First-principles data

RuMoCN (P-6m2) by PET-OMat-S (machine-learned potential) → unit cell volume 81.09 Å³, number of formula units Z 2, volume per atom 10.14 Å³
BeNi (R-3m) by SevenNet-0 (machine-learned potential) → unit cell volume (hexagonal axes) 53.02 Å³, number of formula units Z 3
Cu3TaTe4 (P-43m) by r2SCAN meta-GGA → unit cell volume 211.8 Å³, number of formula units Z 1
Ti2NbCu6Al3 (P4/mmm) by r2SCAN meta-GGA (remark: doubtful) → unit cell volume 163.6 Å³, number of formula units Z 1